Calculated properties

Compound & Symmetry & Theory & Remark & Result \\
\hline
Co1 Cr1 V4 & P4/mmm & r2SCAN meta-GGA & - & mean atomic spin moment of chromium including its induced spin density 0.62 μ_B; mean atomic spin moment of cobalt including its induced spin density 0.95 μ_B \\
Ba1 Mn2 Nd2 O7 & I4/mmm & r2SCAN meta-GGA & - & mean atomic spin moment of manganese including its induced spin density 3.99 μ_B \\
MnZr2TaO8 & C2/m & r²SCAN+U & - & mean atomic spin moment of manganese including its induced spin density 4 μ_B \\
NiAuF & Pmn21 & r2SCAN meta-GGA & - & mean atomic spin moment of nickel including its induced spin density 1.49 μ_B \\
CrRuIr2 & Pmm2 & r2SCAN meta-GGA & - & mean atomic spin moment of chromium including its induced spin density 1.31 μ_B \\
CrTiO4 & C2/m & r²SCAN+U & - & mean atomic spin moment of chromium including its induced spin density 2 μ_B \\
Cr1 H2 Li3 O2 & Cmmm & r2SCAN meta-GGA & - & mean atomic spin moment of chromium including its induced spin density 3 μ_B \\
C1 Dy2 Fe2 Si2 & C2/m & r2SCAN meta-GGA & With all its spins parallel, the crystal lies 37 meV per spin above this order in r2SCAN, which is far less than in the model. So its spins don't follow the model, and none of these values can be relied on & mean atomic spin moment of iron including its induced spin density 1.33 μ_B \\
Eu1 P2 Rh2 & I4/mmm & r²SCAN+U & - & mean atomic spin moment of europium including its induced spin density 6.92 μ_B \\